DFT results

We ran r²SCAN on PtAu2Zn8 (C2/m) and found that its plasma frequency ωp is 7.19 eV, its RMS Fermi velocity is 10.3 ×10⁵ m/s, its bulk resistivity × electron mean free path is 10.4 ×10⁻¹⁶ Ω m², its smallest principal plasma frequency is 6.33 eV, its ħω_p (max) is 7.98 eV and its resistivity × MFP along the best axis is 8.85 ×10⁻¹⁶ Ω m². When an aluminum-on-germanium substitution (Al_Ge) in CuTiGe (I4/mmm) (on 1 of 18 sublattice sites) is calculated with GGA-PBEsol, the D(E) averaged from about 0.4 eV below to about 0.4 eV above EF is 0.457 states/eV per atom. When Al8P2As4BiSb (I-42m) is calculated with PET-OMat-S (machine-learned potential), the softest optical mode frequency at q = 0 (negative if unstable) is 55.61 cm-1. When BiScTe3 (Pnma) (temperature: 600, bands: hse06, carriers: holes, doping: 19) is calculated with AMSET without the carriers' screening of phonons (r²SCAN's bands fitted to HSE06's, with spin-orbit coupling), the p-type carrier mobility at 600 K computed with AMSET is 9 cm²/(V s), the second-best-axis μp at 600 K computed with AMSET is 5 cm²/(V s), the fraction of hole scattering due to polar phonons in the pure crystal at 600 K is 97 %, the hole POP scattering rate at 600 K (undoped crystal) is 219.4 per ps, the μp from AMSET at 600 K and 10¹⁹ holes/cm³ is 9 cm²/(V s) and the hole conductivity σp from AMSET (10¹⁹ holes/cm³, 600 K) is 14 S/cm. We ran r²SCAN on NaClF2 (P63/mmc) and found that its heat of formation is -1.74 eV per atom. We ran r²SCAN on ZrMn3Pd12 (P4/mmm) and found that its mean Bader effective charge QB of Zr is 1.82 e, its mean Bader effective charge QB of Mn is 0.96 e and its mean Bader effective charge QB of Pd is -0.39 e. When SrAg3O4 (Pm-3n) is calculated with r²SCAN, the net magnetic moment μ is 0.00 μ_B/atom. We ran r²SCAN+rVV10 on ZnBi (P63/mmc) and found that its unscreened free-electron (Drude) plasma energy is 8.41 eV, its minimum principal-axis bare plasma energy ħω_p,min is 7.57 eV, its lowest plasmon excitation energy is 12.68 eV, its plasmonic figure of merit −ε′/ε″ at 633 nm is 0.71, its αs (opaque sample) is 23 % and its visible light transmittance of a 10 nm film is 17 %. We ran DFT-LDA on TiSiC2 (P-4m2) (remark: doubtful: the gap is so narrow that the bands may be inverted) and found that its conduction-band effective mass is 0.50 m0. We ran r²SCAN shifted to the HSE06 gap on wurtzite BeSe and found that its refractive index at 589 nm (E ⊥ c) is 2.42 and its refractive index along the c axis at 589 nm is 2.45. When Sc7GaN8 (P4/mmm) is calculated with PBE0, the calculated direct band gap is 1.706 eV. We ran r²SCAN+U+rVV10 on Mn(OH)Cl (Pnma) and found that its electric field gradient Vzz at Mn is 3.31 ×10²¹ V/m², its ηQ(Mn) is 0.55, its unsigned quadrupole coupling constant (QCC) of Mn is 26.4 MHz, its highest Mn NQR frequency is 7.53 MHz, its electric field gradient Vzz at O is 11.0 ×10²¹ V/m² and its ηQ(O) is 0.11. When the eta-carbide-type Zr4Pd2O(110) surface (top layer Zr2Pd0.5 (out of Zr2Pd), then ZrO) is calculated with r²SCAN, the work function is 3.48 eV. We ran r²SCAN on the (100) surface of Zn5S4Te (I-4) (13.0 Å film) and found that its E_surf is 0.95 J/m². When Ba2YInO5 (Cmc21) is calculated with r²SCAN, the u_rms(Ba) along a at 298 K is 0.084 Å, the rms vibrational amplitude of Ba in the b direction at 298 K is 0.083 Å, the rms vibrational amplitude of barium in the c direction at 298 K is 0.103 Å, the u_rms(Y) along a at 298 K is 0.073 Å, the rms vibrational amplitude of Y in the b direction at 298 K is 0.070 Å and the rms vibrational amplitude of yttrium in the c direction at 298 K is 0.081 Å. When Rb2BaPuF8 (I-4m2) is calculated with r²SCAN, the electron density-of-states effective mass is 29 m0, the CB effective density of states at room temperature is 4e+21 cm⁻³, the energy offset of the next same-spin conduction band is 0.01 eV, the absolute energy difference between the majority- and minority-spin conduction band edges is 0.99 eV, the effective mass of holes is 37 m0 and the density of states effective mass of holes is 13 m0. We ran r²SCAN+U on ZnFeRhO4 (Imma) and found that its per-atom electron population of the occupied O(2p) states is 5.1 and its occupied O 2p band centre relative to the VBM is -4.51 eV. When NaYbSiO4 (Pnma) is calculated with r²SCAN, the effective density of states in the valence band at room temperature is 1e+20 cm⁻³, the energy separation to the next valence band of the same spin is 0.00 eV and the energy spacing ΔE between the α- and β-spin valence-band tops is 0.33 eV. When Si4CGe3 (Pmm2) is calculated with r²SCAN, the cell length a is 3.695 Å, the b lattice parameter is 7.454 Å and the c-axis lattice parameter is 5.233 Å. When GaSiAsS (P3m1) is calculated with r²SCAN+rVV10 shifted to the HSE06 gap, the static refractive index n(0) is 2.81, the clamped-ion dielectric permittivity ε(∞) is 7.89, the refractive index n (λ = 589 nm) is 3.08, the birefringence Δn at long wavelengths is 0.190, the birefringence Δn at 589 nm is 0.127 and the E_onset (direct absorption, α = 1/μm) is 2.44 eV. When CaTaSbO6 (P-31c) is calculated with r²SCAN, the shear modulus is 53.5 GPa, the Young's modulus is 138 GPa, the Poisson's ratio is 0.29, the density ρ is 6.05 g cm⁻³, the bulk modulus is 95.3 GPa and the universal elastic anisotropy (AU) is 0.95. When Sr2Pd4CuSi3 (P-4m2) is calculated with r²SCAN, the unscreened free-electron (Drude) plasma energy is 4.82 eV, the minimum principal-axis bare plasma energy ħω_p,min is 3.53 eV, the lowest plasmon excitation energy is 13.45 eV, the plasmonic figure of merit −ε′/ε″ at 633 nm is 0.84, the αs (opaque sample) is 34 % and the visible light transmittance of a 10 nm film is 43 %. We ran r²SCAN shifted to the HSE06 gap on SmMoO4Br (P-1) (remark: 4f levels left out) and found that its E_onset (direct absorption, α = 1/μm) is 3.96 eV, its calculated absorption onset relative to the band gap is 1.07 eV, its E_onset (direct absorption, α = 10/μm) is 4.53 eV, its α at 589 nm (direct transitions only) is 0.00 per μm and its ideal solar conversion efficiency of a 0.5 micron thick PV cell without phonon-assisted absorption is 0.6 %. When a-(ZnO)0.624(In2O3)0.127(SnO2)0.22(Ga2O3)0.029 is calculated with r²SCAN+rVV10 (remark: a learned potential made the glass), the κ_min (Cahill-Pohl, 300 K) is 0.93 W/m·K, the Cahill–Pohl κ_min in the high-temperature limit is 1.0 W/m·K, the longitudinal sound speed cL is 5.11 km s⁻¹ and the vT is 2.53 km s⁻¹. We ran r²SCAN+rVV10 on C20H26FNO2 (P1) and found that its electron density-of-states effective mass is 11 m0, its CB effective density of states at room temperature is 9e+20 cm⁻³, its energy separation between the two lowest conduction bands is 0.39 eV, its density of states effective mass of holes is 18 m0, its effective density of states in the valence band at room temperature is 1.9e+21 cm⁻³ and its VB1–VB2 splitting is 0.25 eV. When Li4PbCrO6 (C2) is calculated with r²SCAN, the electron density-of-states effective mass is 13 m0, the CB effective density of states at room temperature is 1.2e+21 cm⁻³, the energy offset of the next same-spin conduction band is 1.15 eV, the effective mass of holes is 11 m0, the density of states effective mass of holes is 13 m0 and the effective density of states in the valence band at room temperature is 1.2e+21 cm⁻³. When BeHgSnSe4 (I-4) is calculated with HSE, the calculated direct band gap is 1.552 eV and the hole conductivity effective mass (directional harmonic mean) is 0.296 m0. When Mg56Si7CN48 (F222) is calculated with r²SCAN, the density ρ is 2.97 g cm⁻³, the decomposition energy ΔEd (compound minus competing phases) is 107 meV/atom and the cohesive energy of the solid is 4.19 eV per atom. When Sc2Mo3Si4 (Pnma) is calculated with r²SCAN with spin–orbit coupling (remark: The undoped crystal's own electrons and holes change the coefficient by 10 μV/K or more up to 10²¹ per cm³ at 300 K, up to 10²¹ at 600 K and up to 10²¹ at 900 K, and the second set's often at heavier doping and lower temperature too. Those values, of which some even have their sign reversed, hang on the overlap, and on giving electrons and holes the same relaxation time. HSE06 gives these bands no gap), the electrical conductivity per relaxation time σ/τ of the undoped material at room temperature is 13 ×10¹⁸ per Ω m s, the electrical conductivity per relaxation time σ/τ of the undoped material at 600 K is 21 ×10¹⁸ per Ω m s and the electrical conductivity per relaxation time σ/τ of the undoped material at 900 K is 27 ×10¹⁸ per Ω m s. When Ni61Ta29Si10 amorphous alloy (at.%) is calculated with r²SCAN (remark: a learned potential made the glass), the specific heat capacity in the harmonic approximation at 100 K is 0.160 kJ/(kg K), the specific heat capacity in the harmonic approximation at 150 K is 0.207 kJ/(kg K), the specific heat capacity in the harmonic approximation at 200 K is 0.232 kJ/(kg K), the specific heat capacity in the harmonic approximation at 250 K is 0.245 kJ/(kg K), the specific heat capacity in the harmonic approximation at room temperature is 0.253 kJ/(kg K) and the specific heat capacity in the harmonic approximation at 400 K is 0.262 kJ/(kg K). We ran r²SCAN on Zr2Fe (I4/mmm) and found that its density ρ is 7.03 g cm⁻³, its cohesive energy of the solid is 5.33 eV per atom and its total density of states (TDOS) at EF is 1.168 per eV per atom. We ran r²SCAN+rVV10 on Ca3Cu2Br8 (C2/m) and found that its exfoliation energy is 12.1 meV/Å^2, its exfoliation energy per atom is 55 meV/atom, its ionisation energy of the monolayer is 6.00 eV, its single-layer electron affinity is 3.09 eV and its layer thickness d (between outermost atomic centres) is 3.35 Å.